- rhombohedral Y₂AsTe (space group R-3m, #166): r²SCAN volume of the conventional unit cell (hexagonal axes) 323.8 Å³, number of atoms in the cell 12